FeRuLaSi2 in #119 / PBEsol+DMFT / electronic heat capacity coefficient γ: 8.385 mJ/(mol K²)
B19 PtMo, shear strain of +1.2% between the [010] and [001] directions / PBEsol+DMFT / electronic heat capacity coefficient γ: 3.788 mJ/(mol K²)
ZnPtTi4 in #65 / PBEsol+DMFT / electronic heat capacity coefficient γ: 12.972 mJ/(mol K²)
Ga2Co2Lu in #139 / PBEsol+DMFT / electronic heat capacity coefficient γ: 7.125 mJ/(mol K²)